Simulation summary

EAM (force field) run on Ta-Au compound TaAu (Pm-3m, #221) finished: ΔH_mix from the Im-3m end members Ta and Au = 465.2 meV/atom